DFT results

According to r2SCAN with HSE06 band edges, Ge on the Cd site in beta-NaFeO2-type cadmium germanium nitride (remark: further charges may be stable) has a transition level above valence band (+2/+1) of 2.19 eV, a transition level below conduction band (+2/+1) of 0.07 eV, a transition level above valence band (+1/0) of 2.25 eV and a transition level below conduction band (+1/0) of 0.02 eV. At the r2SCAN+rVV10 with HSE06 band edges level, a F atom occupying a Se lattice site in PdGeSeS2 (C2/m) shows a transition level above valence band (+1/0) of 1.15 eV, a transition level below conduction band (+1/0) of 0.89 eV, a transition level above valence band (0/-1) of 1.51 eV and a transition level below conduction band (0/-1) of 0.53 eV. At the r2SCAN+rVV10 with HSE06 band edges level, Zn on the Y site in Y2ZnSe4 (Fd-3m) shows a transition level above valence band (0/-1) of 0.43 eV and a transition level below conduction band (0/-1) of 0.63 eV. According to HSE06, a Mg atom occupying an Al lattice site in alpha-calcium pentafluoroaluminate (remark: further charges may be stable) has a transition level above valence band (0/-1) of 1.54 eV and a transition level below conduction band (0/-1) of 8.09 eV. At the r2SCAN with HSE06 band edges level, N on O's site in Dy2O3 (Ia-3) (remark: 4f levels left out) shows a transition level above valence band (+3/+2) of 1.09 eV, a transition level below conduction band (+3/+2) of 4.39 eV, a transition level above valence band (0/-1) of 2.41 eV and a transition level below conduction band (0/-1) of 3.08 eV. According to r2SCAN+rVV10 with HSE06 band edges, the Sn self-interstitial in 1T-tin disulfide (remark: further charges may be stable) has a transition level above valence band (+4/+3) of 1.03 eV, a transition level below conduction band (+4/+3) of 1.29 eV, a transition level above valence band (+3/+2) of 1.07 eV, a transition level below conduction band (+3/+2) of 1.25 eV, a transition level above valence band (+2/0) of 1.95 eV and a transition level below conduction band (+2/0) of 0.37 eV. According to r2SCAN with HSE06 band edges, the O self-interstitial in (H3O)LiSO4 (Pna2_1) has a transition level above valence band (-1/-2) of 4.55 eV and a transition level below conduction band (-1/-2) of 3.14 eV. According to r2SCAN with HSE06 band edges, a Se atom occupying a P lattice site in CdAsP (I2_12_12_1) has a transition level above valence band (+1/0) of 1.13 eV and a transition level below conduction band (+1/0) of 0.02 eV. At the HSE06 level, a Te-site vacancy in α-tellurium dioxide (remark: further charges may be stable) shows a transition level above valence band (+2/-1) of 1.34 eV, a transition level below conduction band (+2/-1) of 2.82 eV, a transition level above valence band (-1/-2) of 1.52 eV, a transition level below conduction band (-1/-2) of 2.64 eV, a transition level above valence band (-2/-4) of 1.66 eV and a transition level below conduction band (-2/-4) of 2.50 eV. At the HSE06 level, a Ca-site vacancy in K2NiF4-type dicalcium silicate (remark: further charges may be stable) shows a transition level above valence band (+1/-2) of 0.85 eV and a transition level below conduction band (+1/-2) of 5.28 eV. According to HSE06, Fe on Mg's site in MgZn2S3 (Imm2) has a transition level above valence band (+1/0) of 0.81 eV, a transition level below conduction band (+1/0) of 2.88 eV, a transition level above valence band (0/-1) of 3.55 eV and a transition level below conduction band (0/-1) of 0.14 eV. According to HSE06, C on B's site next to a vacancy of N in BN (F-43m) (remark: C_B–v_N(-2) can rearrange into a lower defect; the host may rearrange around C_B–v_N(-2); C_B–v_N can rearrange into a lower defect) has a transition level above valence band (0/-2) of 4.86 eV and a transition level below conduction band (0/-2) of 0.93 eV.